First-principles data

Al5As3S3 (space group Pmm2), S vacancy, site 2h at 0.5 0.34 0.27 / DD-RSH-CAM / transition level above valence band (+2/0) 1.12 eV / transition level below conduction band (+2/0) 1.55 eV / transition level above valence band (0/-1) 2.02 eV / transition level below conduction band (0/-1) 0.65 eV / transition level above valence band (-1/-2) 2.39 eV / transition level below conduction band (-1/-2) 0.28 eV
Na₄Y₃UTe₈ (space group R3̄m) / r2SCAN+rVV10 / computed band gap 0.40 eV